DFT results

We ran r²SCAN+SOC on electron transport in tetragonal Ta₂NiRuSn₂ (space group I4̄2d) (remark: The undoped crystal's own electrons and holes change the coefficient by 10 μV/K or more up to 10¹⁹ per cm³ at 600 K and up to 10¹⁹ at 900 K, and the second set's often at heavier doping and lower temperature too. Those values hang on the gap, and on giving electrons and holes the same relaxation time. HSE06 gives these bands a gap of 0.64 eV) and found that its thermopower at 900 K for a doping level of 1e+18 cm⁻³ is -101 uV/K, its thermopower at 900 K for a doping level of 1e+19 cm⁻³ is -218 uV/K, its thermopower at 900 K for a doping level of 1e+20 cm⁻³ is -265 uV/K and its thermopower at 900 K for a doping level of 1e+21 cm⁻³ is -107 uV/K.